crystal, theory, remark, result
I4/mcm CuAl2 (211) on Pca2_1 HfO2 (110), r2SCAN+rVV10, this method failed a lab check: work of separation, W_sep 1.78 J/m2
P-3m1 BaMg2Bi2 (0001) on P2_13 ZrOS (100), r2SCAN+rVV10, -, W_sep 1.61 J/m2; closest atomic contact across the interface 1.94 Å; interface dipole barrier 0.67 eV
P63/mmc WSe2(0001) on P63/mmc MoS2(0001), r2SCAN+rVV10, -, W_sep 0.41 J/m2; closest atomic contact across the interface 3.62 Å; interface dipole barrier -0.18 eV
Pm-3m LaZn (111) on Pmc2_1 AlGaN2 (010) [wurtzite (10-10)], r2SCAN+rVV10, this method failed a lab check: work of separation, W_sep 2.41 J/m2
P-3m1 HfTe2 (0001) on Fm-3m Cu (111), r2SCAN+rVV10, -, W_sep 1.04 J/m2; closest atomic contact across the interface 2.55 Å; contact potential -0.162 eV
4H SiC (10-10) on R-3m KLaTe2 (10-14), r2SCAN+rVV10, -, W_sep 1.09 J/m2; closest atomic contact across the interface 2.59 Å; interface dipole barrier 0.608 eV
C2/m SrBi2O4 (100) on P4/nmm PbBrF (001), r2SCAN+rVV10, -, W_sep 0.259 J/m2; closest atomic contact across the interface 3.63 Å; interface dipole barrier -0.0999 eV
P-42_1m BaS3 (001) on R-3m SrZrN2 (10-14), r2SCAN+rVV10, -, W_sep 0.95 J/m2; closest atomic contact across the interface 1.76 Å; interface dipole barrier 1.79 eV